non-crystalline W<sub>46</sub>Ta<sub>29</sub>N<sub>15</sub>Co<sub>10</sub> was studied in r²SCAN (remark: a learned potential made the glass; this method failed its lab check), where its κ<sub>lat</sub> at room temperature equals 0.52 W m⁻¹ K⁻¹.

a-Fe<sub>66</sub>Co<sub>19</sub>P<sub>15</sub> was studied in r²SCAN (remark: a learned potential made the glass; this method failed its lab check), where its κ<sub>lat</sub> at room temperature equals 0.92 W m⁻¹ K⁻¹.

a-Fe<sub>61</sub>B<sub>20</sub>P<sub>19</sub> was studied in r²SCAN (remark: a learned potential made the glass; this method failed its lab check), where its κ<sub>lat</sub> at room temperature equals 0.77 W m⁻¹ K⁻¹.

Within r²SCAN, a-Fe<sub>73</sub>Co<sub>15</sub>B<sub>12</sub> (remark: a learned potential made the glass; some cells are partly ordered; this method failed its lab check) is found to have a κ<sub>lat</sub> at room temperature of 1 W m⁻¹ K⁻¹.

Within r²SCAN, amorphous Fe71B18Mo11 (remark: a learned potential made the glass; this method failed its lab check) is found to have a κ<sub>lat</sub> at room temperature of 0.85 W m⁻¹ K⁻¹.